{"formula": "Cu2SnSe2S", "sg": "Cmc21", "xc": "Boltzmann equation in r2SCAN", "share of the lattice thermal conductivity that is tunnelling between modes in r2SCAN at 300 K [%]": 2.26, "mean width of the phonons, as a share of their frequency, in r2SCAN at 300 K [%]": 3.5}